{"formula": "amorphous Si58Ca16Ti15Al11 oxide", "xc": "r2SCAN+rVV10", "remark": "a learned potential made the glass", "mean Born charge (Al) [e]": 2.78, "mean Born charge (Ca) [e]": 2.43, "mean Born charge (O) [e]": -1.79, "mean Born charge (Si) [e]": 3.29, "mean Born charge (Ti) [e]": 3.93}